First-principles data

r2SCAN+rVV10 gives Ca3BaSe4 (P63/mmc, no. 194) (temp. 600 K) a median phonon mean free path for heat conduction of 8.8 nm, a κ-weighted median phonon speed of 1.9 km/s and a median relaxation time τ of the heat carriers of 5.6 ps. r2SCAN+rVV10 gives CsBa2Br5 (P21/c) (at 300 K) a median phonon mean free path for heat conduction of 12 nm, a κ-weighted median phonon speed of 1.4 km/s and a median relaxation time τ of the heat carriers of 7.9 ps. r2SCAN+rVV10 gives Ag2AsPS4 (P1) (at 300 K) a median phonon mean free path for heat conduction of 24 nm, a κ-weighted median phonon speed of 1.7 km/s and a median relaxation time τ of the heat carriers of 13 ps. r2SCAN+rVV10 gives Pt2CuF12 (P-1, no. 2) (temp. 300 K) a median phonon mean free path for heat conduction of 20 nm, a κ-weighted median phonon speed of 1.8 km/s and a median relaxation time τ of the heat carriers of 9.6 ps. r2SCAN meta-GGA predicts that NbNaO3 (Pna21, no. 33) (temp. 300 K) has a median phonon mean free path for heat conduction of 4.0 nm, a κ-weighted median phonon speed of 2.9 km/s and a median relaxation time τ of the heat carriers of 1.5 ps. r2SCAN meta-GGA predicts that GaNiEr3S7 (P63, no. 173) (temp. 600 K) has a median phonon mean free path for heat conduction of 17 nm, a κ-weighted median phonon speed of 2.2 km/s and a median relaxation time τ of the heat carriers of 6.6 ps. r2SCAN+rVV10 predicts that TiBa3S5 (I4/mcm, no. 140) (temp. 300 K) has a median phonon mean free path for heat conduction of 7.3 nm, a κ-weighted median phonon speed of 2.0 km/s and a median relaxation time τ of the heat carriers of 3.2 ps. r2SCAN meta-GGA predicts that GaF3 (Cmcm, no. 63) (temp. 300 K) has a median phonon mean free path for heat conduction of 24 nm, a κ-weighted median phonon speed of 2.7 km/s and a median relaxation time τ of the heat carriers of 7.2 ps. r2SCAN+U predicts that CrLiCl4 (Imma, no. 74) (temp. 300 K) has a median phonon mean free path for heat conduction of 14 nm, a κ-weighted median phonon speed of 2.4 km/s and a median relaxation time τ of the heat carriers of 5.1 ps. r2SCAN meta-GGA predicts that Al2CuAgS4 (I-42m, no. 121) (temp. 300 K) has a median phonon mean free path for heat conduction of 18 nm, a κ-weighted median phonon speed of 2.7 km/s and a median relaxation time τ of the heat carriers of 6.5 ps. r2SCAN meta-GGA gives CdCuAgSiS4 (I-4, no. 82) (temp. 300 K) a median phonon mean free path for heat conduction of 60 nm, a κ-weighted median phonon speed of 1.9 km/s and a median relaxation time τ of the heat carriers of 27 ps. r2SCAN meta-GGA gives PtS2 (Fd-3m) (at 300 K) a median phonon mean free path for heat conduction of 350 nm, a κ-weighted median phonon speed of 2.3 km/s and a median relaxation time τ of the heat carriers of 150 ps.